First-principles data

Task: estimate the DFT (r2SCAN) result for CaNi2Si (R-3m, No. 166).
Answer: volume of the unit cell (hexagonal axes) 527.8 Å³ and number of formula units Z 9

Task: estimate the DFT (r2SCAN) result for Ra3Bi2O6 (I4/mmm, No. 139).
Answer: unit cell volume 446.4 Å³ and number of formula units Z 2

Q: What does DFT-PBEsol give for BaCuRuAs2 (I-4m2, No. 119)?
A: The volume of the unit cell is 205.0 Å³, the number of formula units Z is 2 and the volume per atom is 20.50 Å³.

Task: estimate the r2SCAN+rVV10 result for BiCdO2I (Cmcm).
Answer: cell volume (Z = 4) 412.4 Å³ and volume per atom 20.62 Å³